When Ca2MgSbN (P4/mmm, #123) is calculated with HSE06 + SOC, the 300 K conductivity-to-relaxation-time ratio (undoped) is 0.54 ×10¹⁸ per Ω m s, the 600 K conductivity-to-relaxation-time ratio (undoped) is 2.0 ×10¹⁸ per Ω m s and the 900 K conductivity-to-relaxation-time ratio (undoped) is 3.7 ×10¹⁸ per Ω m s. We ran r2SCAN + SOC on CaYCuTe3 (P21/m, #11) (remark: The undoped crystal's own electrons and holes change the coefficient by 10 μV/K or more up to 10¹⁸ per cm³ at 600 K and up to 10¹⁹ at 900 K, and the second set's often at heavier doping and lower temperature too. Those values, of which some even have their sign reversed, hang on the gap, and on giving electrons and holes the same relaxation time. r2SCAN usually makes a gap too narrow. HSE06 gives these bands a gap of 0.92 eV) and found that its smallest eigenvalue of the σ/τ tensor at zero doping and 300 K is 1.9e-05 ×10¹⁸ per Ω m s, its smallest eigenvalue of the σ/τ tensor at zero doping and 600 K is 0.0054 ×10¹⁸ per Ω m s and its smallest eigenvalue of the σ/τ tensor at zero doping and 900 K is 0.042 ×10¹⁸ per Ω m s. We ran r2SCAN + SOC on ordered Hg0.75Cd0.25Se (Pmn21, #31) (remark: The undoped crystal's own electrons and holes change the coefficient by 10 μV/K or more up to 10¹⁹ per cm³ at 300 K, up to 10²⁰ at 600 K and up to 10²⁰ at 900 K, and the second set's often at heavier doping and lower temperature too. Those values, of which some even have their sign reversed, hang on the gap, and on giving electrons and holes the same relaxation time. r2SCAN can close a real gap. HSE06 gives these bands a gap of 0.21 eV) and found that its undoped electrical conductivity over relaxation time along the a axis at 300 K is 0.67 ×10¹⁸ per Ω m s, its undoped electrical conductivity over relaxation time along the a axis at 600 K is 1.7 ×10¹⁸ per Ω m s, its undoped electrical conductivity over relaxation time along the a axis at 900 K is 3.0 ×10¹⁸ per Ω m s, its intrinsic electrical conductivity in the b direction divided by the relaxation time at 300 K is 0.66 ×10¹⁸ per Ω m s, its intrinsic electrical conductivity in the b direction divided by the relaxation time at 600 K is 1.7 ×10¹⁸ per Ω m s and its intrinsic electrical conductivity in the b direction divided by the relaxation time at 900 K is 2.9 ×10¹⁸ per Ω m s. We ran HSE06 + SOC on AgCuIn2Te2Se2 (C2, #5) and found that its 600 K conductivity-to-relaxation-time ratio (undoped) is 0.0048 ×10¹⁸ per Ω m s and its 900 K conductivity-to-relaxation-time ratio (undoped) is 0.075 ×10¹⁸ per Ω m s. When Bi2GeS4 (R-3m, #166) is calculated with r2SCAN + SOC (remark: The undoped crystal's own electrons and holes change the coefficient by 10 μV/K or more up to 10¹⁸ per cm³ at 600 K and up to 10¹⁹ at 900 K, and the second set's often at heavier doping and lower temperature too. Those values hang on the gap, and on giving electrons and holes the same relaxation time. r2SCAN usually makes a gap too narrow. HSE06 gives these bands a gap of 0.73 eV), the undoped electrical conductivity over relaxation time along the a axis at 300 K is 0.00019 ×10¹⁸ per Ω m s, the undoped electrical conductivity over relaxation time along the a axis at 600 K is 0.072 ×10¹⁸ per Ω m s, the undoped electrical conductivity over relaxation time along the a axis at 900 K is 0.66 ×10¹⁸ per Ω m s, the undoped electrical conductivity over relaxation time along the c axis at 300 K is 0.00011 ×10¹⁸ per Ω m s, the undoped electrical conductivity over relaxation time along the c axis at 600 K is 0.034 ×10¹⁸ per Ω m s and the undoped electrical conductivity over relaxation time along the c axis at 900 K is 0.26 ×10¹⁸ per Ω m s. We ran r2SCAN + SOC on CaRh2Si2 (I4/mmm) (remark: The undoped crystal's own electrons and holes change the coefficient by 10 μV/K or more up to 10²¹ per cm³ at 300 K, up to 10²¹ at 600 K and up to 10²¹ at 900 K, and the second set's often at heavier doping and lower temperature too. Those values hang on the overlap, and on giving electrons and holes the same relaxation time. HSE06 gives these bands no gap) and found that its 300 K conductivity-to-relaxation-time ratio (undoped) is 430 ×10¹⁸ per Ω m s, its 600 K conductivity-to-relaxation-time ratio (undoped) is 430 ×10¹⁸ per Ω m s and its 900 K conductivity-to-relaxation-time ratio (undoped) is 430 ×10¹⁸ per Ω m s. When Mg6Ge2Si (Immm) is calculated with HSE06 + SOC, the undoped electrical conductivity over relaxation time along the a axis at 300 K is 0.00028 ×10¹⁸ per Ω m s, the undoped electrical conductivity over relaxation time along the a axis at 600 K is 0.086 ×10¹⁸ per Ω m s, the undoped electrical conductivity over relaxation time along the a axis at 900 K is 0.77 ×10¹⁸ per Ω m s, the intrinsic electrical conductivity in the b direction divided by the relaxation time at 300 K is 0.00029 ×10¹⁸ per Ω m s, the intrinsic electrical conductivity in the b direction divided by the relaxation time at 600 K is 0.089 ×10¹⁸ per Ω m s and the intrinsic electrical conductivity in the b direction divided by the relaxation time at 900 K is 0.79 ×10¹⁸ per Ω m s. We ran r2SCAN + SOC on Cu2HgSnTe2Se2 (C2, #5) (remark: The undoped crystal's own electrons and holes change the coefficient by 10 μV/K or more up to 10¹⁹ per cm³ at 300 K, up to 10²⁰ at 600 K and up to 10²⁰ at 900 K, and the second set's often at heavier doping and lower temperature too. Those values, of which some even have their sign reversed, hang on the overlap, and on giving electrons and holes the same relaxation time. r2SCAN can close a real gap. HSE06 gives these bands a gap of 0.27 eV) and found that its 300 K conductivity-to-relaxation-time ratio (undoped) is 1.8 ×10¹⁸ per Ω m s, its 600 K conductivity-to-relaxation-time ratio (undoped) is 4.4 ×10¹⁸ per Ω m s and its 900 K conductivity-to-relaxation-time ratio (undoped) is 7.8 ×10¹⁸ per Ω m s. When Sr2Zn2O2TeS (P3m1, #156) is calculated with r2SCAN + SOC (remark: The undoped crystal's own electrons and holes change the coefficient by 10 μV/K or more up to 10¹⁸ per cm³ at 900 K, and the second set's often at heavier doping and lower temperature too. Those values hang on the gap, and on giving electrons and holes the same relaxation time. r2SCAN usually makes a gap too narrow. HSE06 gives these bands a gap of 1.30 eV), the undoped electrical conductivity over relaxation time along the a axis at 600 K is 0.0013 ×10¹⁸ per Ω m s, the undoped electrical conductivity over relaxation time along the a axis at 900 K is 0.034 ×10¹⁸ per Ω m s, the undoped electrical conductivity over relaxation time along the c axis at 600 K is 0.00017 ×10¹⁸ per Ω m s and the undoped electrical conductivity over relaxation time along the c axis at 900 K is 0.0037 ×10¹⁸ per Ω m s. We ran r2SCAN + SOC on SrSnSe2 (Cm, #8) (remark: The undoped crystal's own electrons and holes change the coefficient by 10 μV/K or more up to 10¹⁸ per cm³ at 600 K and up to 10¹⁹ at 900 K, and the second set's often at heavier doping and lower temperature too. Those values hang on the gap, and on giving electrons and holes the same relaxation time. r2SCAN usually makes a gap too narrow. HSE06 gives these bands a gap of 0.62 eV) and found that its undoped electrical conductivity over relaxation time along the best-conducting direction at 300 K is 0.00014 ×10¹⁸ per Ω m s, its undoped electrical conductivity over relaxation time along the best-conducting direction at 600 K is 0.049 ×10¹⁸ per Ω m s, its undoped electrical conductivity over relaxation time along the best-conducting direction at 900 K is 0.46 ×10¹⁸ per Ω m s, its σ/τ (no doping, second principal direction, T = 300 K) is 6.1e-05 ×10¹⁸ per Ω m s, its σ/τ (no doping, second principal direction, T = 600 K) is 0.023 ×10¹⁸ per Ω m s and its σ/τ (no doping, second principal direction, T = 900 K) is 0.22 ×10¹⁸ per Ω m s. We ran r2SCAN + SOC on ordered Cd0.75Zn0.25O (Pmn21, #31) (remark: The undoped crystal's own electrons and holes change the coefficient by 10 μV/K or more up to 10¹⁸ per cm³ at 300 K, up to 10¹⁹ at 600 K and up to 10²⁰ at 900 K, and the second set's often at heavier doping and lower temperature too. Those values, of which some even have their sign reversed, hang on the gap, and on giving electrons and holes the same relaxation time. r2SCAN usually makes a gap too narrow. HSE06 gives these bands a gap of 1.29 eV) and found that its 300 K conductivity-to-relaxation-time ratio (undoped) is 0.013 ×10¹⁸ per Ω m s, its 600 K conductivity-to-relaxation-time ratio (undoped) is 0.42 ×10¹⁸ per Ω m s and its 900 K conductivity-to-relaxation-time ratio (undoped) is 1.5 ×10¹⁸ per Ω m s. We ran r2SCAN + SOC on ordered Mg2Sn0.5Ge0.5 (R-3m, #166) (remark: The undoped crystal's own electrons and holes change the coefficient by 10 μV/K or more up to 10¹⁹ per cm³ at 300 K, up to 10¹⁹ at 600 K and up to 10²⁰ at 900 K, and the second set's often at heavier doping and lower temperature too. Those values, of which some even have their sign reversed, hang on the gap, and on giving electrons and holes the same relaxation time. r2SCAN usually makes a gap too narrow. HSE06 gives these bands a gap of 0.13 eV) and found that its 300 K conductivity-to-relaxation-time ratio (undoped) is 0.37 ×10¹⁸ per Ω m s, its 600 K conductivity-to-relaxation-time ratio (undoped) is 2.1 ×10¹⁸ per Ω m s and its 900 K conductivity-to-relaxation-time ratio (undoped) is 5.7 ×10¹⁸ per Ω m s. We ran HSE06 + SOC on BaTaO2N (P4/mmm, #123) and found that its 900 K conductivity-to-relaxation-time ratio (undoped) is 0.0013 ×10¹⁸ per Ω m s. We ran r2SCAN + SOC on SrCaZnP2 (Cmc21) (remark: The undoped crystal's own electrons and holes change the coefficient by 10 μV/K or more up to 10¹⁸ per cm³ at 600 K and up to 10¹⁹ at 900 K, and the second set's often at heavier doping and lower temperature too. Those values hang on the gap, and on giving electrons and holes the same relaxation time. r2SCAN usually makes a gap too narrow. HSE06 gives these bands a gap of 0.99 eV) and found that its 300 K conductivity-to-relaxation-time ratio (undoped) is 2e-05 ×10¹⁸ per Ω m s, its 600 K conductivity-to-relaxation-time ratio (undoped) is 0.017 ×10¹⁸ per Ω m s and its 900 K conductivity-to-relaxation-time ratio (undoped) is 0.20 ×10¹⁸ per Ω m s. We ran r2SCAN + SOC on GeSb2Se4 (R3m) (remark: The undoped crystal's own electrons and holes change the coefficient by 10 μV/K or more up to 10¹⁹ per cm³ at 300 K, up to 10²⁰ at 600 K and up to 10²⁰ at 900 K, and the second set's often at heavier doping and lower temperature too. Those values, of which some even have their sign reversed, hang on the gap, and on giving electrons and holes the same relaxation time. r2SCAN usually makes a gap too narrow. HSE06 gives these bands a gap of 0.08 eV) and found that its 300 K conductivity-to-relaxation-time ratio (undoped) is 1.1 ×10¹⁸ per Ω m s, its 600 K conductivity-to-relaxation-time ratio (undoped) is 3.1 ×10¹⁸ per Ω m s and its 900 K conductivity-to-relaxation-time ratio (undoped) is 6.2 ×10¹⁸ per Ω m s. When ordered ZnSn0.5Si0.5As2 (I-42m, #121) is calculated with r2SCAN + SOC (remark: The undoped crystal's own electrons and holes change the coefficient by 10 μV/K or more up to 10¹⁹ per cm³ at 600 K and up to 10¹⁹ at 900 K, and the second set's often at heavier doping and lower temperature too. Those values, of which some even have their sign reversed, hang on the gap, and on giving electrons and holes the same relaxation time. r2SCAN usually makes a gap too narrow. HSE06 gives these bands a gap of 0.69 eV), the 300 K conductivity-to-relaxation-time ratio (undoped) is 0.0033 ×10¹⁸ per Ω m s, the 600 K conductivity-to-relaxation-time ratio (undoped) is 0.21 ×10¹⁸ per Ω m s and the 900 K conductivity-to-relaxation-time ratio (undoped) is 1.1 ×10¹⁸ per Ω m s. We ran r2SCAN + SOC on ordered Hg0.125Cd0.875Te (F-43m, #216) (remark: The undoped crystal's own electrons and holes change the coefficient by 10 μV/K or more up to 10¹⁸ per cm³ at 900 K, and the second set's often at heavier doping and lower temperature too. Those values hang on the gap, and on giving electrons and holes the same relaxation time. r2SCAN usually makes a gap too narrow. HSE06 gives these bands a gap of 1.00 eV) and found that its 600 K conductivity-to-relaxation-time ratio (undoped) is 0.0064 ×10¹⁸ per Ω m s and its 900 K conductivity-to-relaxation-time ratio (undoped) is 0.088 ×10¹⁸ per Ω m s. When Ga5P3Se3 (Pmm2, #25) is calculated with r2SCAN + SOC (remark: The undoped crystal's own electrons and holes change the coefficient by 10 μV/K or more up to 10¹⁸ per cm³ at 900 K, and the second set's often at heavier doping and lower temperature too. Those values hang on the gap, and on giving electrons and holes the same relaxation time. r2SCAN usually makes a gap too narrow. HSE06 gives these bands a gap of 1.58 eV), the undoped electrical conductivity over relaxation time along the a axis at 600 K is 0.00029 ×10¹⁸ per Ω m s, the undoped electrical conductivity over relaxation time along the a axis at 900 K is 0.017 ×10¹⁸ per Ω m s, the intrinsic electrical conductivity in the b direction divided by the relaxation time at 600 K is 8e-05 ×10¹⁸ per Ω m s, the intrinsic electrical conductivity in the b direction divided by the relaxation time at 900 K is 0.0047 ×10¹⁸ per Ω m s, the undoped electrical conductivity over relaxation time along the c axis at 600 K is 0.00013 ×10¹⁸ per Ω m s and the undoped electrical conductivity over relaxation time along the c axis at 900 K is 0.0070 ×10¹⁸ per Ω m s. When SrAg2GeSeS3 (P1, #1) is calculated with HSE06 + SOC, the undoped electrical conductivity over relaxation time along the best-conducting direction at 600 K is 1.9e-05 ×10¹⁸ per Ω m s, the undoped electrical conductivity over relaxation time along the best-conducting direction at 900 K is 0.0020 ×10¹⁸ per Ω m s, the σ/τ (no doping, second principal direction, T = 600 K) is 1.4e-05 ×10¹⁸ per Ω m s, the σ/τ (no doping, second principal direction, T = 900 K) is 0.0015 ×10¹⁸ per Ω m s, the smallest eigenvalue of the σ/τ tensor at zero doping and 600 K is 8.3e-06 ×10¹⁸ per Ω m s and the smallest eigenvalue of the σ/τ tensor at zero doping and 900 K is 0.00091 ×10¹⁸ per Ω m s. When LiP (P21/c, #14) is calculated with r2SCAN + SOC (remark: The undoped crystal's own electrons and holes change the coefficient by 10 μV/K or more up to 10¹⁸ per cm³ at 900 K, and the second set's often at heavier doping and lower temperature too. Those values hang on the gap, and on giving electrons and holes the same relaxation time. r2SCAN usually makes a gap too narrow. HSE06 gives these bands a gap of 1.49 eV), the undoped electrical conductivity over relaxation time along the best-conducting direction at 600 K is 0.00022 ×10¹⁸ per Ω m s, the undoped electrical conductivity over relaxation time along the best-conducting direction at 900 K is 0.014 ×10¹⁸ per Ω m s, the σ/τ (no doping, second principal direction, T = 600 K) is 0.00019 ×10¹⁸ per Ω m s, the σ/τ (no doping, second principal direction, T = 900 K) is 0.013 ×10¹⁸ per Ω m s, the smallest eigenvalue of the σ/τ tensor at zero doping and 600 K is 8.8e-05 ×10¹⁸ per Ω m s and the smallest eigenvalue of the σ/τ tensor at zero doping and 900 K is 0.0054 ×10¹⁸ per Ω m s. We ran HSE06 + SOC on half-Heusler NbIrGe (F-43m) and found that its 900 K conductivity-to-relaxation-time ratio (undoped) is 0.0070 ×10¹⁸ per Ω m s. We ran HSE06 + SOC on CuSnAsS4 (Imma, #74) and found that its undoped electrical conductivity over relaxation time along the a axis at 600 K is 0.016 ×10¹⁸ per Ω m s, its undoped electrical conductivity over relaxation time along the a axis at 900 K is 0.24 ×10¹⁸ per Ω m s, its intrinsic electrical conductivity in the b direction divided by the relaxation time at 600 K is 0.012 ×10¹⁸ per Ω m s, its intrinsic electrical conductivity in the b direction divided by the relaxation time at 900 K is 0.19 ×10¹⁸ per Ω m s, its undoped electrical conductivity over relaxation time along the c axis at 600 K is 0.011 ×10¹⁸ per Ω m s and its undoped electrical conductivity over relaxation time along the c axis at 900 K is 0.18 ×10¹⁸ per Ω m s. We ran r2SCAN + SOC on Bi3ScS6 (R-3, #148) (remark: The undoped crystal's own electrons and holes change the coefficient by 10 μV/K or more up to 10¹⁸ per cm³ at 900 K, and the second set's often at heavier doping and lower temperature too. Those values hang on the gap, and on giving electrons and holes the same relaxation time. r2SCAN usually makes a gap too narrow. HSE06 gives these bands a gap of 1.78 eV) and found that its undoped electrical conductivity over relaxation time along the a axis at 900 K is 0.0017 ×10¹⁸ per Ω m s and its undoped electrical conductivity over relaxation time along the c axis at 900 K is 0.0014 ×10¹⁸ per Ω m s. When GaAlAsP (R3m) is calculated with r2SCAN + SOC, the undoped electrical conductivity over relaxation time along the a axis at 900 K is 0.00048 ×10¹⁸ per Ω m s and the undoped electrical conductivity over relaxation time along the c axis at 900 K is 0.00049 ×10¹⁸ per Ω m s. We ran HSE06 + SOC on InGaAlSb3 (Imm2, #44) and found that its 600 K conductivity-to-relaxation-time ratio (undoped) is 0.0019 ×10¹⁸ per Ω m s and its 900 K conductivity-to-relaxation-time ratio (undoped) is 0.044 ×10¹⁸ per Ω m s. We ran HSE06 + SOC on monoclinic As2Se3 (P21/c, #14) and found that its undoped electrical conductivity over relaxation time along the best-conducting direction at 900 K is 9.5e-05 ×10¹⁸ per Ω m s, its σ/τ (no doping, second principal direction, T = 900 K) is 6.3e-05 ×10¹⁸ per Ω m s and its smallest eigenvalue of the σ/τ tensor at zero doping and 900 K is 3.7e-05 ×10¹⁸ per Ω m s. We ran HSE06 + SOC on CaZnSbF (P4/nmm) and found that its undoped electrical conductivity over relaxation time along the a axis at 600 K is 0.0070 ×10¹⁸ per Ω m s and its undoped electrical conductivity over relaxation time along the a axis at 900 K is 0.15 ×10¹⁸ per Ω m s. We ran r2SCAN + SOC on GaTe (R3m, #160) (remark: The undoped crystal's own electrons and holes change the coefficient by 10 μV/K or more up to 10¹⁸ per cm³ at 600 K and up to 10¹⁹ at 900 K, and the second set's often at heavier doping and lower temperature too. Those values hang on the gap, and on giving electrons and holes the same relaxation time. r2SCAN usually makes a gap too narrow. HSE06 gives these bands a gap of 0.87 eV) and found that its undoped electrical conductivity over relaxation time along the a axis at 300 K is 3.5e-05 ×10¹⁸ per Ω m s, its undoped electrical conductivity over relaxation time along the a axis at 600 K is 0.019 ×10¹⁸ per Ω m s, its undoped electrical conductivity over relaxation time along the a axis at 900 K is 0.20 ×10¹⁸ per Ω m s, its undoped electrical conductivity over relaxation time along the c axis at 300 K is 7.4e-05 ×10¹⁸ per Ω m s, its undoped electrical conductivity over relaxation time along the c axis at 600 K is 0.036 ×10¹⁸ per Ω m s and its undoped electrical conductivity over relaxation time along the c axis at 900 K is 0.36 ×10¹⁸ per Ω m s. We ran r2SCAN + SOC on Ag2CuPO4 (P1) (remark: The undoped crystal's own electrons and holes change the coefficient by 10 μV/K or more up to 10¹⁹ per cm³ at 600 K and up to 10²⁰ at 900 K, and the second set's often at heavier doping and lower temperature too. Those values, of which some even have their sign reversed, hang on the gap, and on giving electrons and holes the same relaxation time. r2SCAN usually makes a gap too narrow. HSE06 gives these bands a gap of 1.60 eV) and found that its undoped electrical conductivity over relaxation time along the best-conducting direction at 600 K is 0.027 ×10¹⁸ per Ω m s, its undoped electrical conductivity over relaxation time along the best-conducting direction at 900 K is 0.40 ×10¹⁸ per Ω m s, its σ/τ (no doping, second principal direction, T = 600 K) is 0.013 ×10¹⁸ per Ω m s, its σ/τ (no doping, second principal direction, T = 900 K) is 0.20 ×10¹⁸ per Ω m s, its smallest eigenvalue of the σ/τ tensor at zero doping and 600 K is 0.0078 ×10¹⁸ per Ω m s and its smallest eigenvalue of the σ/τ tensor at zero doping and 900 K is 0.12 ×10¹⁸ per Ω m s. We ran r2SCAN + SOC on AgAuTeSe3 (P21/m, #11) (remark: The undoped crystal's own electrons and holes change the coefficient by 10 μV/K or more up to 10¹⁹ per cm³ at 300 K, up to 10²⁰ at 600 K and up to 10²⁰ at 900 K, and the second set's often at heavier doping and lower temperature too. Those values hang on the overlap, and on giving electrons and holes the same relaxation time. r2SCAN can close a real gap. HSE06 gives these bands a gap of 0.28 eV) and found that its smallest eigenvalue of the σ/τ tensor at zero doping and 300 K is 1.2 ×10¹⁸ per Ω m s, its smallest eigenvalue of the σ/τ tensor at zero doping and 600 K is 3.0 ×10¹⁸ per Ω m s and its smallest eigenvalue of the σ/τ tensor at zero doping and 900 K is 5.3 ×10¹⁸ per Ω m s. When ordered AgIn0.5Ga0.5Te2 (I-42m, #121) is calculated with r2SCAN + SOC (remark: The undoped crystal's own electrons and holes change the coefficient by 10 μV/K or more up to 10¹⁸ per cm³ at 300 K, up to 10¹⁹ at 600 K and up to 10²⁰ at 900 K, and the second set's often at heavier doping and lower temperature too. Those values, of which some even have their sign reversed, hang on the gap, and on giving electrons and holes the same relaxation time. r2SCAN usually makes a gap too narrow. HSE06 gives these bands a gap of 0.43 eV), the 300 K conductivity-to-relaxation-time ratio (undoped) is 0.16 ×10¹⁸ per Ω m s, the 600 K conductivity-to-relaxation-time ratio (undoped) is 0.76 ×10¹⁸ per Ω m s and the 900 K conductivity-to-relaxation-time ratio (undoped) is 2.0 ×10¹⁸ per Ω m s. When KBiS2 (R-3m, #166) is calculated with HSE06 + SOC, the 900 K conductivity-to-relaxation-time ratio (undoped) is 0.0017 ×10¹⁸ per Ω m s.